DFT results

According to r2SCAN+U shifted to the HSE06 gap, MoHfO4 (space group C2/m) has a calculated onset–gap separation (E_onset − E_gap) of 0.02 eV, an E_onset (direct absorption, α = 10/μm) of 3.79 eV, an absorption coefficient at 589 nm from direct transitions of 4.8 per μm and a theoretical maximum power conversion efficiency of a 0.5 μm thick solar cell from direct absorption of 23.3 %. According to r2SCAN with HSE06 band edges, interstitial S in Ir2GaBiS6 (space group P2_1/m) (remark: further charges may be stable) has a (0/2−) CTL above the VBM of 1.42 eV and a (0/2−) CTL below the CBM of 0.23 eV. At the r²SCAN level, BaAu2Al2 (space group C2/c) shows a g(EF) of 0.36 per eV per atom. According to r²SCAN, MoO2(TeO3) (space group Cc) has an average Bader volume of Mo of 8.9 Å^3, an average Bader volume of Te of 16.8 Å^3 and an average Bader volume of O of 15.0 Å^3. According to r²SCAN, the 193Ir Mössbauer spectrum of NpIr5P2 (space group Immm) has an average Mössbauer isomer shift (IS) referenced to iridium metal of -0.24 mm/s. According to r2SCAN+rVV10, MgBa2S3 (space group Pnma) has a B0 of 47 GPa. At the r²SCAN level, ThBaN2 (space group P6_3/mmc) shows a VB1–VB2 splitting of 0.52 eV. According to DD-r2SCANH+SOC, Zn2Cd2S3Se (space group Cmm2) has a calculated VBM–CBM gap of 2.7 eV. At the BEEF-vdW level, ZrCo2SiGe (space group Cmmm) (1/1 superlattice) shows a density of states N(E) averaged over approximately EF ± 0.4 eV of 0.657 states/eV per atom. At the r²SCAN level, Ru on O-terminated diamond(001) shows an interfacial energy of 0.49 J/m^2. According to r²SCAN, SnNiSr (space group C2/m) has an intraband plasma frequency of 3.22 eV, an RMS Fermi velocity of 4.00 ×10⁵ m/s, a λ × ρ0 of 21.1 ×10⁻¹⁶ Ω m², a minimum plasma frequency of 2.10 eV, a highest plasma frequency ωp in any direction of 3.92 eV and a product of resistivity and electron mean free path along the most favourable axis of 14.1 ×10⁻¹⁶ Ω m². According to r²SCAN, Ir2ScO6 (space group P-31m) has a theoretical density of 8.56 g/cm3, a decomposition energy (negative if stable) of 110 meV/atom, an E_coh of 5.52 eV per atom and a N(EF) of 0.45 per eV per atom.